Simulation summary

According to LDA, HgCuAgY3Al3 (P-6) has an electronic DOS in a window of about ±0.2 eV centered on the Fermi energy of 0.499 states/eV per atom.
At the MS-PBEl level, intermetallic MgLaCuZn(110) (F-43m) (9.7 Å slab) shows an electronic DOS in a window of about ±0.2 eV centered on the Fermi energy of 0.589 states/eV per atom.
According to PBEsol, intermetallic Co3Cu (P-6m2) ((0001)-plane biaxial strain: -1.6%) has an electronic DOS in a window of about ±0.2 eV centered on the Fermi energy of 0.984 states/eV per atom, an average electron speed at the Fermi level of 2.800 10⁵ m/s, a near-EF spin polarization of -65.69 %, a maximum spin magnetic moment on a single atom of 1.548 μB, an energy difference ΔE with respect to the unstrained lattice of 8.548 meV per atom and a mean in-plane stress σ∥ (positive = tensile) of -8.287 GPa.
According to r²SCAN, RuPtP (F-43m) (+1% biaxial strain in the (110) plane, other dimensions held) has an electronic DOS in a window of about ±0.2 eV centered on the Fermi energy of 0.341 states/eV per atom, an average electron speed at the Fermi level of 8.568 10⁵ m/s, an energy difference ΔE with respect to the unstrained lattice of 4.758 meV per atom and a mean in-plane stress σ∥ (positive = tensile) of 5.310 GPa.
According to PBEsol, Ca2AuB (R3m) has an electronic DOS in a window of about ±0.2 eV centered on the Fermi energy of 0.715 states/eV per atom, an average electron speed at the Fermi level of 3.663 10⁵ m/s, a G_VRH of 11.45 GPa, a polycrystalline Young's modulus (Hill) of 30.35 GPa, a single-crystal elastic constant C11 of 55.21 GPa and a single-crystal elastic constant C12 of 15.95 GPa.
According to PBEsol+SOC, intermetallic USn (R-3m) (ε = +2.4% along [0001], all other strain components zero) has an electronic DOS in a window of about ±0.2 eV centered on the Fermi energy of 2.367 states/eV per atom, a maximum spin magnetic moment on a single atom of 1.682 μB and a magnitude of the largest atomic orbital magnetic moment of 0.822 μB.
According to HSE06, intermetallic ZrVCu2Ga4 (P4mm) (+3% [100] uniaxial strain) has an electronic DOS in a window of about ±0.2 eV centered on the Fermi energy of 0.392 states/eV per atom, an energy difference ΔE with respect to the unstrained lattice of 6.201 meV per atom and an axial stress under uniaxial loading (tensile positive) of 4.340 GPa.
According to rev-vdW-DF2, ordered FeCl0.5I2.5 (Amm2) has an electronic DOS in a window of about ±0.2 eV centered on the Fermi energy of 0.978 states/eV per atom, a near-EF spin polarization of 19.03 % and a maximum spin magnetic moment on a single atom of 3.260 μB.